Calculated properties

tetragonal Rb₂CaCuF₆ (rubidium calcium copper fluoride) (P4/mmm) / HSE / size of the largest magnetic moment inside any copper atomic sphere 0.85 Bohr magnetons
tetragonal Cs₂V₄O₉ (cesium vanadium oxide) (P4₂/m) / HSE / size of the largest magnetic moment inside any vanadium atomic sphere 0.69 Bohr magnetons
monoclinic KPaVO₅ (potassium protactinium vanadium oxide) (C2/c) / HSE / size of the largest magnetic moment inside any vanadium atomic sphere 0.72 Bohr magnetons
monoclinic FeAu₂InO₆ (iron gold indium oxide) (C2/c) / HSE / size of the largest magnetic moment inside any iron atomic sphere 4.04 Bohr magnetons